Computed values

DFT (r2SCAN) gives CuMgBeAlS₄ in No. 7 a unit cell volume (Z = 2) of 292.8 Å³. r2SCAN+rVV10 predicts that LaCuBi₂ in No. 129 has a conventional cell volume of 211.0 Å³ and a number of formula units Z of 2. r2SCAN+rVV10 gives C14 HfAl₂ in No. 194 a conventional cell volume (12 atoms) of 203.9 Å³. DFT (PBEsol) predicts that Pb₃HfTi₂O₉ in No. 99 (remark: doubtful: it relaxed to a cell whose proportions differ from the given one's by over 8%) has a unit cell volume (15 atoms) of 193.4 Å³.